Calculated properties

With r2SCAN, we obtain for BaSnY (space group P4/nmm) an electron occupation of the 5p subshell per barium atom of 6.0, a mean energy of the filled barium 5p states measured from the Fermi level of -14.36 eV, an electron occupation of the 4d subshell per yttrium atom of 2.0, a mean energy of the filled yttrium 4d states measured from the Fermi level of -1.45 eV, an electron occupation of the 5s subshell per tin atom of 1.5 and a mean energy of the filled tin 5s states measured from the Fermi level of -7.04 eV.
With r2SCAN with spin–orbit coupling, we obtain for holes in B₂Nb₃ (space group P4/mbm) (remark: The undoped crystal's own electrons and holes change the coefficient by 10 μV/K or more up to 10²¹ per cm³ at 300 K, up to 10²¹ at 600 K and up to 10²¹ at 900 K, and the second set's often at heavier doping and lower temperature too. Those values hang on the overlap, and on giving electrons and holes the same relaxation time. r2SCAN can close a real gap) a Seebeck coefficient S at T = 300 K and doping concentration 1e+18 cm⁻³ of 5 μV K⁻¹, a Seebeck coefficient S at T = 300 K and doping concentration 1e+19 cm⁻³ of 5 μV K⁻¹, a Seebeck coefficient S at T = 300 K and doping concentration 1e+20 cm⁻³ of 5 μV K⁻¹ and a Seebeck coefficient S at T = 300 K and doping concentration 1e+21 cm⁻³ of 4 μV K⁻¹.
With r2SCAN, we obtain for CuLaS₃Sr (space group Pnma) a hole effective mass along [001] of 0.68 m0, a hole effective mass along [100] of 1.5 m0 and an effective mass of holes in the b direction of 1.6 m0.
Calculations on Si-Sc-Ta-Sr-O-N glass (cation ratio Si:Sc:Ta:Sr = 59:24:12:5, N/(N+O) = 0.08) with a learned potential yield a ρ of 3.448 g/cc, a number density n of 71.127 atoms/nm³ and a ⟨CN_cation⟩ of 4.695.